Task: estimate the BEEF-vdW result for Mo3Pt5 in Pbam.
Answer: volume of the unit cell 251.1 Å³ and number of formula units Z 2

Task: estimate the GGA-PBEsol result for Sr2AgMg in Amm2.
Answer: unit-cell volume (8 atoms) 270.6 Å³ and volume per atom 33.83 Å³

Q: What does BEEF-vdW give for Rh2Co in C2/m?
A: The unit-cell volume is 161.3 Å³ and the number of formula units Z is 4.

Task: estimate the r2SCAN+rVV10 result for ordered Cs2Mg1.5Hg1.5Te4 in I222.
Answer: unit cell volume (36 atoms) 1347 Å³

Q: What does r²SCAN give for Ca7Ge3P2 in Cmmm?
A: The volume of the unit cell (Z = 2) is 717.8 Å³.

Q: What does r2SCANh give for Al5Sb3Te3 in Pmm2?
A: The conventional cell volume is 340.2 Å³, the number of atoms in the cell is 11 and the volume per atom is 30.93 Å³.

Task: estimate the r²SCAN result for B2CS in I-42d.
Answer: cell volume V (16 atoms) 141.1 Å³ and volume per atom 8.819 Å³

Q: What does optB86b-vdW give for ordered NbSe1.5S0.5 in P3m1?
A: The cell volume V (6 atoms) is 125.3 Å³ and the volume per atom is 20.88 Å³.

Q: What does DFT-LDA give for TaWTiRu in F-43m?
A: The unit cell volume (16 atoms) is 238.4 Å³.

Q: What does r²SCAN give for Mn3PtB in Pm-3m?
A: The conventional cell volume (5 atoms) is 66.00 Å³ and the volume per atom is 13.20 Å³.

Q: What does r2SCAN+D3(BJ) give for In2TeS4 in C2/m?
A: The cell volume V (Z = 2) is 364.0 Å³ and the volume per atom is 26.00 Å³.

Task: estimate the r²SCAN result for Ca5GeP2 in P2_1/c.
Answer: volume of the unit cell 875.2 Å³, number of atoms in the cell 32 and volume per atom 27.35 Å³